Calculated properties

We ran r2SCAN meta-GGA on the La-Rh-Bi compound La$_{4}$Rh$_{7}$Bi$_{6}$ (space group Im$\bar{3}$m) and found that its real part of the relative permittivity at 633 nm is 2.0 and its dielectric loss factor ε″ at 633 nm wavelength is 15. We ran r2SCAN meta-GGA on AcCrOSe$_{2}$ (space group C2/m) and found that its maximum spin moment within an atomic sphere is 2.99 μB. We ran r2SCAN meta-GGA on the (100) surface of MgPt5P (space group P4/mmm) (ending in Pt3P over MgPt2 and, on the other side, ending in MgPt2 over Pt3P) and found that its average surface energy of the two slab faces is 2.01 J m⁻² and its average of the principal surface stresses (mean of both faces, tension positive) is 2.3 N/m. When titanium vanadium oxide (TiVO$_{4}$) (space group Cmmm) is calculated with r²SCAN+U, the AFM ordering temperature (T$_{N}$) is 10 K, the molecular-field ordering temperature is 42 K and the Curie–Weiss temperature is 31 K.